Computed values

We ran r²SCAN on BaSi2-type BaGe<sub>2</sub> and found that its band center of the strongest IR absorption is 96 cm^-1, its IR intensity of the most intense mode is 90.8 km/mol, its IR intensity summed over all modes is 346 km/mol and its highest longitudinal-optic (LO) polar mode frequency is 288 cm^-1.
We ran r²SCAN on V2P (space group Pnma) and found that its maximum ρλ over the transport axes is 15.1 ×10⁻¹⁶ Ω m².
We ran r2SCAN+rVV10 on R-3m MoB2(01-12) on F-43m AlSb(110) and found that its shortest interfacial contact distance is 2.18 Å and its interface dipole Δ is -0.644 eV.
When GaHgCuTe<sub>3</sub> (space group Cm) (temperature: 300) is calculated with Boltzmann equation in r2SCAN+rVV10, the average frequency-normalised phonon linewidth at 300 K (Boltzmann transport, r2SCAN) is 2.82 % and the fraction of the phonon thermal conductivity carried by interband tunneling at 300 K (r2SCAN BTE) is 2.67 %.
We ran r²SCAN on the inner-shell 2p electrons of Ti atoms in Ti<sub>3</sub>Ca<sub>4</sub>O<sub>10</sub> (space group Pbca) (reference: titanium, in space group 194) and found that its binding energy relative to the valence band maximum is 455.04 eV, its BE shift is 1.24 eV, its core-level shift excluding final-state screening is -0.56 eV and its screening contribution to the core-level shift is 1.81 eV.
When the (01-1) surface of CoMnV4O12 (space group P1) (ending in 2 O over CoV2, from the bulk band edges) is calculated with r2SCAN+U, the surface ionisation energy is 7.67 eV.
When Al<sub>3</sub>Ag<sub>5</sub>La<sub>2</sub> (space group P-4m2) is calculated with r²SCAN, the formation energy from the elements is -0.29 eV per atom.
When InY<sub>2</sub> (space group P-62m) is calculated with r²SCAN, the avg. Bader vol. (Y) is 21.8 Å3 and the avg. Bader vol. (In) is 45.3 Å3.
We ran MEAM (force field) on a (10-10)-oriented NiPd<sub>5</sub> surface (space group R32) (t<sub>film</sub> = 6.7 Å) and found that its surface formation energy is 1.67 J/m2.
When Cr<sub>2</sub>ThB<sub>6</sub> (space group Immm) is calculated with r2SCAN + spin-orbit coupling (remark: The undoped crystal's own electrons and holes change the coefficient by 10 μV/K or more up to 10²¹ per cm³ at 300 K, up to 10²¹ at 600 K and up to 10²¹ at 900 K, and the second set's often at heavier doping and lower temperature too. Those values hang on the overlap, and on giving electrons and holes the same relaxation time. r2SCAN can close a real gap), the thermoelectric power of the undoped crystal parallel to the a axis at 300 K is 21 μV/K, the thermoelectric power of the undoped crystal parallel to the a axis at 600 K is 26 μV/K, the thermoelectric power of the undoped crystal parallel to the a axis at 900 K is 26 μV/K, the Seebeck tensor component S<sub>bb</sub> at 300 K without doping is 16 μV/K, the Seebeck tensor component S<sub>bb</sub> at 600 K without doping is 28 μV/K and the Seebeck tensor component S<sub>bb</sub> at 900 K without doping is 35 μV/K.
We ran optB86b-vdW on Mo2WB6 (space group R-3m) and found that its volume is 8.8 Å^3/atom.
We ran PBEsol on Ag<sub>6</sub>SbNbS<sub>8</sub> (space group P-4m2) and found that its calculated band gap is 1.22 eV.
We ran r²SCAN on Al<sub>6</sub>Ni<sub>6</sub>Hf (space group Immm) and found that its N(E<sub>F</sub>) with SOC is 0.48 per eV per atom and its SOC-corrected cohesive energy is 4.82 eV per atom.
We ran r²SCAN on calcite-type FeBO3 (space group R-3c) (-1% uniaxial strain along [0001]) and found that its lattice parameter a is 4.634 Å, its lattice parameter c is 14.30 Å, its density ρ is 4.295 g/cm^3, its mean nearest-neighbour distance is 1.508 Å, its distance from iron to the closest atom in its first coordination shell is 2.022 Å and its distance from Fe to its farthest first-shell neighbor is 2.022 Å. In the lab, unstrained FeBO3 (calcite type, R-3c) shows a = 4.628, c = 14.488 Å (298 K, X-ray powder diffraction). In the lab, unstrained FeBO3 (trigonal, R-3c) shows a density of 4.28 g/cm³ (298 K, X-ray density).
When SnScAuSeS<sub>2</sub> (space group Cmcm) is calculated with r2SCAN shifted to the HSE06 gap, the calculated optical absorption onset relative to E<sub>g</sub> is 1.03 eV, the direct absorption onset at α = 10 μm⁻¹ is 1.90 eV, the absorption coefficient at 589 nm from direct transitions is 24 per μm and the theoretical maximum power conversion efficiency of a 0.5 μm thick solar cell from direct absorption is 8.3 %.
When Pt7Cu2 (space group P-31m) is calculated with r²SCAN, the ħω_p is 5.99 eV, the rms electron group velocity at E<sub>F</sub> is 4.82 ×10⁵ m/s, the ρ·λ is 7.49 ×10⁻¹⁶ Ω m², the minimum plasma frequency is 5.48 eV, the maximum plasma energy ħω_p is 6.23 eV and the product of bulk resistivity and mean free path (ρ<sub>0λ</sub>) along the optimal axis is 7.22 ×10⁻¹⁶ Ω m².
We ran PET-MAD-S 1.6 (machine-learned potential) on K<sub>4</sub>Na<sub>2</sub>PBi (space group P-6m2) and found that its volume is 34.9 Å^3/atom.
When PbTiO4 (space group I41md) is calculated with r2SCAN + spin-orbit coupling, the equilibrium electron-hole pair density of the undoped crystal at 900 K is 1.1e+16 per cm³.
When CuGdAs<sub>2</sub> (space group P4/nmm) is calculated with r²SCAN, the magnetic moment per atom is 0.00 μB/atom.
We ran r²SCAN on ZnNi<sub>9</sub>Co<sub>2</sub> (space group P4/mmm) and found that its K<sub>0</sub> is 208 GPa.
When PbBiO(PO4) (space group P-1) is calculated with r²SCAN, the convex hull distance ΔE<sub>hull</sub> is 0.0 meV per atom, the cohesive energy per atom is 4.76 eV per atom, the density ρ is 7.17 g/cm^3 and the formation energy per atom including spin-orbit coupling is -1.825 eV per atom.
When a (010)-oriented TaFeSr<sub>2</sub>O<sub>6</sub> surface (space group P2<sub>1</sub>/c) (outermost layer 2 O, subsurface Sr<sub>2</sub>FeTaO<sub>2</sub>, from the bulk band edges) is calculated with HSE06, the surface electron affinity (EA) is 3.59 eV.
We ran r²SCAN on zinc-blende BeS (space group F-43m) and found that its volume is 14.5 Å^3/atom.
We ran r²SCAN on YCuZnAs₂ (space group P3m1, no. 156) (at T = 300 K) and found that its median group speed of heat-carrying modes in the direction of poorest heat conduction is 1.8 km/s and its median lifetime of heat-carrying phonons along the direction of lowest thermal conductivity is 12 ps.
When hole transport in ZnInAlF₆ (space group Imma, no. 74) is calculated with r2SCAN + spin-orbit coupling (remark: The holes are so heavy that they may hop rather than move in bands, which the calculation assumes), the S (600 K, doping 1e+18 cm⁻³) is 803 μV/K, the S (600 K, doping 1e+19 cm⁻³) is 605 μV/K, the S (600 K, doping 1e+20 cm⁻³) is 406 μV/K and the S (600 K, doping 1e+21 cm⁻³) is 203 μV/K.
We ran r²SCAN on Pd<sub>6</sub>Sr<sub>2</sub>BAs (space group R-3m) and found that its ε<sub>2</sub>^inter(3 eV) is 8.9 and its ε<sub>2</sub>^inter(5 eV) is 4.8.
When a (100)-oriented LiNa<sub>4</sub>I<sub>5</sub> surface (space group Immm) (t<sub>film</sub> = 8.9 Å) is calculated with HSE06, the surface electron affinity (EA) is 2.09 eV.
When Pm-3m YPt3(111) on Fm-3m SrCl2(111) is calculated with r2SCAN+rVV10, the shortest interfacial contact distance is 2.53 Å and the interface dipole Δ is 0.59 eV.
We ran r²SCAN on Al<sub>2</sub>Ga<sub>3</sub>N<sub>5</sub> (space group P6<sub>3</sub>mc) and found that its density ρ is 5.03 g/cm^3, its energy relative to competing phases is 7 meV per atom and its cohesive energy per atom is 5.00 eV per atom.
We ran r2SCAN+rVV10 on SnH<sub>2</sub>F<sub>2</sub> (space group P2<sub>1</sub>) and found that its electron effective mass along a direction 4° from [101] is 0.44 m0, its electron mass parallel to the b-axis is 0.85 m0 and its electron effective mass along a direction 4° from [10−1] is 1.1 m0.
We ran r²SCAN on a (001)-oriented Ca<sub>2</sub>Sb<sub>2</sub>O<sub>2</sub>Se<sub>3</sub> surface (space group C2/m) (outermost layer a half layer of Se, subsurface Sb, from the bulk band edges) and found that its surface electron affinity (EA) is 4.15 eV.
We ran r²SCAN on Fe4CoGa2 (space group R-3m) and found that its shortest Fe–Fe bond length is 2.36 Å, its minimum Fe–Co interatomic distance is 2.40 Å and its minimum Fe–Ga interatomic distance is 2.51 Å.